Simulation summary

SrLaAuSTe₂ (#63), (001)-plane biaxial strain: +1.6%
functional: DFT (r2SCAN)
volume: 30.1 Å³/atom